When Ba4PtTi2O10 (Cmce) is calculated with DFT-HSE06, the optical permittivity ε_opt is 4.29, the refractive index is 2.07, the birefringence is 0.074, the optical reflectivity at photon energies below Eg is 0.122 and the αel is 31.8 Å³ per formula unit.
We ran r2SCAN with HSE06 band edges on the Li_Ca defect in CaIn2S4 (#66) (remark: further charges may be stable) and found that its number of unpaired electrons in the 0 charge state is 1 and its number of unpaired electrons in the -1 charge state is 0.00.
We ran r2SCAN with HSE06 band edges on the v_O defect in cristobalite-type BAsO4 (in the growth limit that most favours this defect) (remark: further charges may be stable) and found that its energy of formation for net charge +1 with the electron chemical potential at the VBM is -0.99 eV and its energy of formation for net charge 0 with the electron chemical potential at the VBM is 1.25 eV.
When FeNi2 (#63) is calculated with DFT-r2SCAN, the formation energy from the elements is -0.07 eV atom⁻¹.
We ran r2SCAN with hybrid band edges on the a-Hf0.6La0.4O1.8/1L-WSe2 interface (remark: a learned potential made the glass; this method failed its lab check) and found that its electron barrier height is 2.407 eV and its hole barrier height is 1.665 eV.
We ran r2SCAN+rVV10 on CsRaNbS4 (#11) and found that its formation energy from the elements is -1.68 eV atom⁻¹.
When Ba2Ag2TeSF2 (#99) is calculated with r2SCAN + spin-orbit coupling, the energy separation of the spin-split valence bands is 0.00 meV, the valence-band spin-splitting coefficient α is 0.10 eV Å, the CB spin splitting is 0.00 meV and the linear spin-splitting coefficient of the conduction band is 0.13 eV Å.
We ran r2SCAN+rVV10 on Sc3SbTe3 (#214) and found that its formation energy from the elements is -1.34 eV atom⁻¹.
We ran DFT-r2SCAN on Ca5MgAg6 (#71) and found that its average volume per atom is 23.9 A^3/atom.
When a F-43m GaP(110)/P-4m2 Ga2AsP(100) [zincblende (110)] heterostructure, coincidence cell 3 is calculated with r2SCAN+rVV10 (remark: this method missed its lab check), the valence-band edge of GaP above that of Ga2AsP is -0.30 eV and the conduction-band edge of GaP above that of Ga2AsP is 0.08 eV.
When Pb2UTeO8 (#14) is calculated with DFT-r2SCAN, the highest phonon frequency ω_max is 832 cm⁻¹, the maximum longitudinal phonon frequency at the Gamma point is 825 cm⁻¹, the average phonon frequency is 312 cm⁻¹, the Debye temperature from the mean phonon frequency is 598 K, the largest frequency gap in the phonon band structure is 37 cm⁻¹ and the zero-point energy (ZPE) is 58.0 meV per atom.
We ran HSE06 + spin-orbit coupling on electrons in MoN2 (P-6m2) and found that its maximum PF/τ at 300 K is 8.2 ×10¹⁰ W/(m K² s), its maximum PF/τ at 600 K is 38 ×10¹⁰ W/(m K² s) and its maximum PF/τ at 900 K is 81 ×10¹⁰ W/(m K² s).
When DyRu2Si2 (#139) is calculated with DFT-r2SCAN, the plasma energy ħω_p is 4.7 eV, the root-mean-square Fermi velocity is 0.59 ×10⁶ m/s, the D(EF) including both spins is 0.41 per eV per atom, the electron-phonon interaction constant λel-ph is 0.30, the transport electron-phonon coupling constant is 0.31 and the energy below which phonons contribute 50% of the transport coupling constant λtr is 16 meV.
We ran B3LYP on GaAlN2 (#160) ((0001)-plane biaxial strain: +1%) and found that its computed direct gap Eg,dir is 4.383 eV.
We ran DFT-r2SCAN on Mg3In2Al (#65) and found that its abs(CQ) for Al is 2.39 MHz and its highest nuclear quadrupole resonance frequency of aluminum is 0.711 MHz.
When the CoMnTe2(01-12) surface (#164) is calculated with DFT-r2SCAN, the surface energy is 0.42 J/m².
We ran MACE-MPA-0+D3(BJ) (machine-learned potential) on Se4O9 (#148) ((0001)-plane biaxial strain: -2%) and found that its elastic strain energy is 3.779 meV per atom and its ⟨σ∥⟩ (tension positive) is -2.415 GPa.
When Ga2Si2O7 (#12) (uniaxially strained by -2.4% along [001]) is calculated with GLLB-SC, the computed direct gap Eg,dir is 6.394 eV.
When NbCu3Po4 (P-43m) is calculated with r2SCAN+rVV10 (remark: with spin-orbit coupling), the energy relative to the most stable decomposition products is 85 meV per atom.
When Sr2YFe3O8 (#123) is calculated with DFT-HSE06, the magnitude of the largest Fe magnetic moment within atomic spheres is 3.89 Bohr magnetons and the magnitude of the largest O magnetic moment within atomic spheres is 0.16 Bohr magnetons.
When Sr2LaFeRu2O9 (#164) is calculated with vdW-DF-C09 (remark: doubtful: it includes the strain energy of another functional's geometry), the ΔE_mix vs. P-3m1 Sr2LaFe3O9 and P-3m1 Sr2LaRu3O9 is -13.74 meV per atom.
We ran r2SCAN+rVV10 on CaAg2SiSe4 (#23) and found that its principal EFG component Vzz at the Ag site is 12.2 ×10²¹ V/m², its ηQ(Ag) is 0.80, its principal EFG component Vzz at the Ca site is -2.58 ×10²¹ V/m², its ηQ(Ca) is 0.03, its abs(CQ) for Ca is 2.55 MHz and its highest nuclear quadrupole resonance frequency of calcium is 0.545 MHz.
We ran LDA+SOC on NpRh2Ge2 (I4/mmm) and found that its DOS near EF (about ±0.2 eV) is 1.662 states/eV per atom, its largest on-site spin moment is 3.089 Bohr magnetons and its largest absolute orbital contribution to an atom's magnetic moment is 3.357 Bohr magnetons.
We ran r2SCAN+U on MgMn2SnO6 (R3) (at 300 K) and found that its κL along a is 8.7 W m-1 K-1, its κL along b is 8.7 W m-1 K-1 and its lattice thermal conductivity along the c axis is 6.5 W m-1 K-1.